DFT results

TaN (P-62m) by PBEsol, harmonic => softest optical mode frequency at q = 0 in GGA-PBEsol (negative if unstable) 148 1/cm, PBEsol wavenumber of the highest mode at q = 0 with no LO-TO correction 703 1/cm, PBEsol frequency of the softest cell-doubling mode (negative values denote imaginary modes) 103 1/cm, PBEsol minimum phonon frequency ω_min (negative if imaginary, otherwise set to 0) 0 1/cm, PBEsol highest phonon frequency ω_max 708 1/cm, ⟨ωph⟩ from PBEsol 401 1/cm
Ag2TiO3 (C2/c) by PBEsol, harmonic => softest optical mode frequency at q = 0 in GGA-PBEsol (negative if unstable) 19 1/cm, PBEsol wavenumber of the highest mode at q = 0 with no LO-TO correction 710 1/cm, PBEsol frequency of the softest cell-doubling mode (negative values denote imaginary modes) 18 1/cm, PBEsol minimum phonon frequency ω_min (negative if imaginary, otherwise set to 0) 0 1/cm, PBEsol highest phonon frequency ω_max 722 1/cm, ⟨ωph⟩ from PBEsol 276 1/cm